First-principles data

With r²SCAN+rVV10, we obtain for AgGeTeS (space group Cm) a CIELAB lightness of 63, a redness (a*) of 2, a b* value of -2 and a C*_ab of 3.
Calculations on LaY₃Co (space group Pm-3m) with r2SCAN yield a CIELAB lightness of 78, a redness (a*) of 2, a b* value of -2 and a C*_ab of 2.
With r2SCAN, we obtain for Sc₂PtIn₈ (space group P4/mmm) a CIELAB lightness of 83, a redness (a*) of 0.00, a b* value of 2 and a C*_ab of 2.
Calculations on Sr₂MgAg₃Bi₄ (space group P-4m2) with r²SCAN+rVV10 yield a CIELAB lightness of 73, a redness (a*) of 0.00, a b* value of -4 and a C*_ab of 4.
With r2SCAN, we obtain for LaCu₄P₃ (space group P4/mmm) a CIELAB lightness of 68, a redness (a*) of 12, a b* value of 4 and a C*_ab of 12.
With r2SCAN, we obtain for Y₃Au₂Sn₄ (space group C2/m) a CIELAB lightness of 74, a redness (a*) of 0.00, a b* value of 0.00 and a C*_ab of 0.00.
With r2SCAN, we obtain for HfCu₄ZnAl₂ (space group R-3m) a CIELAB lightness of 78, a redness (a*) of 1, a b* value of 1 and a C*_ab of 2.
With r2SCAN, we obtain for Ti₃Ru₂Sn₃ (space group P-62m) a CIELAB lightness of 80, a redness (a*) of -2, a b* value of 2 and a C*_ab of 3.
With r2SCAN, we obtain for Au13Zn3 (space group P4mm) a CIELAB lightness of 87, a redness (a*) of 11, a b* value of 21 and a C*_ab of 23.
Calculations on Sn₄Sb₃ (space group R-3m) with r²SCAN+rVV10 yield a CIELAB lightness of 94, a redness (a*) of -1, a b* value of -1 and a C*_ab of 1.
Calculations on Ag₂PdSn (space group F-43m) with r2SCAN yield a CIELAB lightness of 66, a redness (a*) of 37, a b* value of -11 and a C*_ab of 39.
With r2SCAN, we obtain for Ag (space group R-3m) a CIELAB lightness of 97, a redness (a*) of 0.00, a b* value of 2 and a C*_ab of 2.
Calculations on Ni₃Sn₄ (space group R-3m) with r2SCAN yield a CIELAB lightness of 79, a redness (a*) of 1, a b* value of -1 and a C*_ab of 2.
Calculations on Y₄AgTeSe₂ (space group P2/m) with r²SCAN+rVV10 yield a CIELAB lightness of 71, a redness (a*) of -2, a b* value of 18 and a C*_ab of 18.
Calculations on La₂RhCu₃As₄ (space group P-4m2) with r2SCAN yield a CIELAB lightness of 76, a redness (a*) of -1, a b* value of 4 and a C*_ab of 4.
Calculations on VCrIrPt (space group Pmmm) with r2SCAN yield a CIELAB lightness of 82, a redness (a*) of 0.00, a b* value of -3 and a C*_ab of 3.
With r2SCAN, we obtain for Pd₆Cu₅As (space group Immm) a CIELAB lightness of 81, a redness (a*) of 1, a b* value of 6 and a C*_ab of 6.
With r2SCAN, we obtain for CaGe₃ (space group R-3m) a CIELAB lightness of 87, a redness (a*) of 1, a b* value of 3 and a C*_ab of 3.
With r2SCAN, we obtain for Ti₆PdSb₂ (space group P-62m) a CIELAB lightness of 77, a redness (a*) of 2, a b* value of 3 and a C*_ab of 4.
With r2SCAN, we obtain for Sr₂CuZn₃Ge₄ (space group P-4m2) a CIELAB lightness of 72, a redness (a*) of 4, a b* value of -6 and a C*_ab of 7.
Calculations on Zn2InGa2 (space group P4/mbm) with r2SCAN yield a CIELAB lightness of 97, a redness (a*) of 0.00, a b* value of 0.00 and a C*_ab of 0.00.
With r2SCAN, we obtain for Pd8AgGa2 (space group C2/m) a CIELAB lightness of 81, a redness (a*) of 1, a b* value of 4 and a C*_ab of 4.
Calculations on Pd₁₅AgBi₄ (space group P4/mmm) with r2SCAN yield a CIELAB lightness of 85, a redness (a*) of 0.00, a b* value of 2 and a C*_ab of 2.
With r2SCAN, we obtain for Ca₃Ag₉In₂ (space group Immm) a CIELAB lightness of 91, a redness (a*) of -1, a b* value of 5 and a C*_ab of 5.